r2SCAN predicts that the (100) facet of zirconia (ZrO$_2$) (space group P4$_2$/nmc) (ZrO$_2$-terminated, with ZrO$_2$ beneath) has a filled surface states above valence top of 0.13 eV, an empty surface states below conduction bottom of 0.54 eV and a tensile surface stress averaged over directions of 2.5 N/m.